{"compound": "cubic CaPtSi(201)", "space_group": "P2₁3, #198", "method": "r²SCAN", "surface energy [J/m2]": 1.23}